Formula; Symmetry; Theory; Remark; Result
Zr2RuAl3; P63/mmc; r2SCAN meta-GGA; -; "unit cell volume 205.2 Å³; number of formula units Z 2"
monoclinic Ba₂LaRuO₆; #12; vdW-DF-cx; -; "unit cell volume 311.7 Å³; number of formula units Z 2; volume per atom 15.59 Å³"
monoclinic WNi₂; #12; r²SCAN+rVV10; -; "unit cell volume 144.8 Å³; number of atoms in the cell 12"
orthorhombic RbZrTi₄NbSi₁₀As₂; #59; r2SCAN meta-GGA; -; unit-cell volume (Z = 2) 647.5 Å³
tetragonal Mn₄Al₄C; #139; GGA-PBE; -; unit-cell volume (18 atoms) 219.4 Å³
Zr5BSb3; P63/mcm; GGA-PBEsol; -; "volume of the conventional unit cell 350.3 Å³; number of atoms in the cell 18; volume per atom 19.46 Å³"
chalcopyrite CdSiAs₂; #122; GGA-PBE; -; "cell volume V 399.7 Å³; number of atoms in the cell 16"
monoclinic ErCl₃; #12; B3LYP; it relaxed far from the starting structure; "cell volume V 719.5 Å³; number of atoms in the cell 16; volume per atom 44.97 Å³"
NbSiTe6; C2/m; r²SCAN+rVV10; -; unit-cell volume (32 atoms) 917.4 Å³
monoclinic Pb₂ZnO₂I₂; #12; rVV10; -; cell volume (Z = 2) 349.6 Å³
orthorhombic Au₃CuSn₂; #71; PET-OMAD-S (machine-learned potential); -; unit cell volume (12 atoms) 225.2 Å³
tetragonal MoIrCo₆; #123; r2SCAN meta-GGA; doubtful; "unit cell volume (8 atoms) 94.34 Å³; volume per atom 11.79 Å³"
LaRuSbO6; P312; HSE06 hybrid DFT; -; unit cell volume (9 atoms) 123.7 Å³
trigonal Mg₂Al₂S₂Se₃; #164; rVV10; -; unit cell volume (9 atoms) 204.0 Å³
BaIn2GeS6; P1; r²SCAN+rVV10; -; "conventional cell volume 253.3 Å³; number of formula units Z 1"
tetragonal TlBaO₂Br; #99; r²SCANh; -; unit cell volume (Z = 1) 120.4 Å³
full-Heusler MnCo₂Si; -; DFT-LDA; -; conventional cell volume (16 atoms) 167.9 Å³
cubic ScGa₃; #225; r²SCAN+SOC; -; "unit cell volume (16 atoms) 291.2 Å³; volume per atom 18.20 Å³"
rhombohedral Hf₃Zr₅N₈; #166; r2SCAN meta-GGA; -; "volume of the unit cell (hexagonal axes) 570.7 Å³; number of atoms in the cell 48"
Hf2N; I41/amd; r2SCAN meta-GGA; -; volume of the unit cell (12 atoms) 186.5 Å³
orthorhombic BiMo₂O₇; #63; r²SCAN+rVV10; -; unit cell volume (40 atoms) 524.8 Å³
tetragonal W₂MoAl; #131; r2SCAN meta-GGA; -; "unit cell volume 122.2 Å³; number of formula units Z 2"
trigonal Na₂Ga₄O₇; #162; r²SCAN+rVV10; -; unit cell volume (Z = 1) 146.5 Å³
SrCuTeF; P4/nmm; r2SCAN meta-GGA; -; "conventional cell volume 165.5 Å³; number of atoms in the cell 8"